Computed values

At the r2SCAN level, Y₄La₁₅Ca (space group #123) shows a states at the Fermi level of 0.72 per eV per atom. At the r2SCAN level, AlAgZr₆ (space group #139) shows a states at the Fermi level of 1.14 per eV per atom. According to r²SCAN+U, IrPtMnO₆ (space group #163) has a states at the Fermi level of 0.26 per eV per atom. At the r2SCAN level, Sn₄Pt₃PdCa₂ (space group #115) shows a states at the Fermi level of 0.41 per eV per atom. At the r2SCAN level, BiCoSc (space group #216) shows a states at the Fermi level of 0.86 per eV per atom. At the r2SCAN level, AlNi₂Si (space group #4) shows a states at the Fermi level of 0.36 per eV per atom. According to r2SCAN, LaYAuGa (space group F-43m) has a states at the Fermi level of 0.50 per eV per atom. According to r2SCAN, ZrIrSn (space group P-62m) has a states at the Fermi level of 0.15 per eV per atom. At the r2SCAN level, IrTcHf₂ (space group #225) shows a states at the Fermi level of 0.15 per eV per atom. According to r²SCAN+rVV10, Y8As3PTe3 (space group R-3m) has a states at the Fermi level of 0.45 per eV per atom. According to r2SCAN, CoHfSi (space group #129) has a states at the Fermi level of 0.71 per eV per atom. According to r2SCAN, Zn₅Rh₂Sr₅ (space group #12) has a states at the Fermi level of 0.51 per eV per atom. According to r2SCAN, CuPSe₂ (space group #62) has a states at the Fermi level of 0.34 per eV per atom. According to r2SCAN, Al₃Mn₄Sc₂C₃ (space group #15) has a states at the Fermi level of 0.37 per eV per atom. At the r2SCAN level, Ta₄CaSe₈ (space group #166) shows a states at the Fermi level of 0.52 per eV per atom. At the r2SCAN level, Ga₂AuSc₅ (space group #140) shows a states at the Fermi level of 0.82 per eV per atom.